{"compound": "TlNi₂Se₂", "space_group": "No. 139", "method": "DFT (r2SCAN)", "D(E) averaged from about 0.4 eV below to about 0.4 eV above E_F [states/eV per atom]": 0.939}
{"compound": "L11 CuPt", "method": "WC", "D(E) averaged from about 0.4 eV below to about 0.4 eV above E_F [states/eV per atom]": 0.559}
{"compound": "1T-VSe₂", "system": "zirconium-on-vanadium substitution, 1 in 9", "method": "rev-vdW-DF2", "remark": "not the ground state; doubtful", "D(E) averaged from about 0.4 eV below to about 0.4 eV above E_F [states/eV per atom]": 0.653}
{"compound": "Nb₃ZrSe₈", "space_group": "No. 166", "system": "+2.4% biaxial strain in the (0001) plane", "method": "GFN1-xTB (tight binding)", "remark": "doubtful: it relaxed to a cell whose proportions differ from the given one's by over 8%", "D(E) averaged from about 0.4 eV below to about 0.4 eV above E_F [states/eV per atom]": 1.165, "strain-induced change in total energy [meV/atom]": 5.706, "avg. in-plane stress (+ = tension) [GPa]": 1.549}
{"compound": "PtSi2", "space_group": "Cmce", "method": "DFT-PBEsol", "D(E) averaged from about 0.4 eV below to about 0.4 eV above E_F [states/eV per atom]": 0.295}
{"compound": "Cu₂Ag", "space_group": "No. 139", "system": "neutral silver vacancy, 27-atom cell", "method": "r2SCAN+D4", "D(E) averaged from about 0.4 eV below to about 0.4 eV above E_F [states/eV per atom]": 0.262}
{"compound": "Co₁₂NbTaTi₂", "space_group": "No. 123", "system": "molybdenum-on-titanium substitution, 1 in 4", "method": "DFT (r2SCAN)", "D(E) averaged from about 0.4 eV below to about 0.4 eV above E_F [states/eV per atom]": 0.882}
{"compound": "Y₄CS₃", "space_group": "No. 139", "method": "mBEEF", "D(E) averaged from about 0.4 eV below to about 0.4 eV above E_F [states/eV per atom]": 0.291}